DFT results

Q: What does r2SCAN+rVV10 give for a sheet of CoCrS2Br2 [P21/m] (2 layers)?
A: The total magnetic moment per atom is 0.5 μB per atom.

Task: estimate the r2SCAN+U result for Mg2CrWO6 [P1].
Answer: total magnetic moment per atom 0.0 μB per atom

Q: What does r2SCAN+rVV10 give for CrC<sub>3</sub>N<sub>3</sub>H<sub>6</sub>S<sub>6</sub> [R-3]?
A: The total magnetic moment per atom is 0.2 μB per atom.

Q: What does r²SCAN give for TiCoRuGe (titanium cobalt ruthenium germanide) [F-43m]?
A: The total magnetic moment per atom is 0.0 μB per atom.